Calculated properties

compound, symmetry, method, remark, result
Hg4SSeTe2, Cm, PET-OMat-S (machine-learned potential), -, volume of the unit cell 525.7 Å³; number of formula units Z 2
WAl2Cu intermetallic, P4/mmm, EAM (force field), doubtful: it relaxed to a cell whose proportions differ from the given one's by over 8%, volume of the unit cell 64.29 Å³; number of formula units Z 1
C10GeSi8Sn, Pm, PET-MAD-S 1.6 (machine-learned potential), -, volume of the unit cell (20 atoms) 221.5 Å³; volume per atom 11.07 Å³
MoPt6Zn intermetallic, P4/mmm, r2SCAN, -, volume of the unit cell (Z = 1) 120.0 Å³